Simulation summary

Task: estimate the r2SCAN+rVV10 result for amorphous Si74Y15Ca11 oxynitride with 48% N (remark: a learned potential made the glass; this method failed its lab check; its conductivities tend to be low).
Answer: κAF at 600 K 1.12 W m-1 K-1